r2SCAN+rVV10 run on MoSnSSe3 (Cm) finished: mean distance from the Mo site to its 6 nearest neighbours = 2.526 Å